Computed values

ordered ZnS$_{0.5}$Se$_{0.5}$ in P6$_{3}$mc | Stillinger-Weber (force field) | volume of the unit cell (8 atoms) 171.4 Å³
ordered Ga$_{2}$P$_{0.5}$Sb$_{0.5}$Bi in I-42m | PBEsol | conventional cell volume (16 atoms) 440.7 Å³
SnAu$_{2}$Cl$_{8}$ in P-1 | r²SCAN+D3(BJ) | conventional cell volume (Z = 1) 277.3 Å³
CaNi$_{3}$Zn$_{2}$ in Cmmm | r2SCAN | conventional cell volume (Z = 2) 174.4 Å³
CdPbSSe in R3m | PBE | unit-cell volume (hexagonal axes, 12 atoms) 302.6 Å³
HfTi$_{2}$N$_{4}$ in C2/c | r2SCAN | volume of the conventional unit cell 322.3 Å³ | number of formula units Z 4
GaAl$_{2}$SbAs$_{2}$ in P3m1 | PET-MAD-S 1.6 (machine-learned potential) | volume of the unit cell (6 atoms) 150.2 Å³
AgI2Cl in Cmc21 | r²SCAN+rVV10 | conventional cell volume 526.2 Å³ | number of atoms in the cell 16 | volume per atom 32.89 Å³
SmRuGe in P4/nmm | PET-OMat-S (machine-learned potential) | unit cell volume (Z = 2) 125.2 Å³
ordered Hf$_{2}$Te$_{2.5}$S$_{0.5}$ in C2/m | PET-MAD-S 1.6 (machine-learned potential) | unit cell volume (20 atoms) 525.4 Å³ | volume per atom 26.27 Å³
ordered Ta$_{0.5}$Nb$_{0.5}$AsP in Cm | SevenNet-0 (machine-learned potential) | volume of the conventional unit cell (24 atoms) 420.0 Å³ | volume per atom 17.50 Å³
Pb5Sb in R32 | PBEsol | cell volume (hexagonal axes) 528.1 Å³ | number of formula units Z 3
In3GaP3Sb in Pm | CAM-B3LYP+SOC | cell volume 211.2 Å³ | number of atoms in the cell 8
Cu$_{7}$Ag in R-3m | r2SCAN | unit cell volume (hexagonal axes) 295.0 Å³ | number of formula units Z 3 | volume per atom 12.29 Å³
ordered Ta$_{0.5}$Nb$_{0.5}$N in Pmma | PET-OMat-S (machine-learned potential) | volume of the conventional unit cell (8 atoms) 86.68 Å³
PbAcPuO6 in P-31c | r²SCAN+U | cell volume (Z = 2) 300.8 Å³ | volume per atom 16.71 Å³
Sn6Ge5Si in P3m1 | GFN1-xTB (tight binding) | unit cell volume 340.6 Å³ | number of formula units Z 1
Cs$_{3}$GeTe$_{3}$ in C2/c | r²SCAN+rVV10 | volume of the unit cell 2438 Å³ | number of formula units Z 8
Ti$_{8}$InSb$_{2}$ in C2/m | r2SCAN | volume of the unit cell (Z = 2) 409.6 Å³
Li$_{4}$H$_{16}$Sb$_{3}$PC$_{4}$O$_{12}$ in P1 | rVV10 (remark: doubtful: the cell isn't fully relaxed) | volume of the unit cell 450.0 Å³ | number of formula units Z 1
AgCrP$_{2}$Se$_{6}$ in Fdd2 | PBE | volume of the conventional unit cell (Z = 8) 1903 Å³
ScCrB4 in Cmmm | PBE | unit cell volume (24 atoms) 215.0 Å³
Ge$_{3}$Sn$_{5}$ in R3m | MACE-MPA-0 (machine-learned potential) | unit cell volume (hexagonal axes) 744.6 Å³ | number of formula units Z 3
ordered GaSn$_{0.5}$Si$_{0.5}$S$_{3}$ in P1 | r²SCAN+rVV10 | unit-cell volume 230.0 Å³ | number of atoms in the cell 10 | volume per atom 23.00 Å³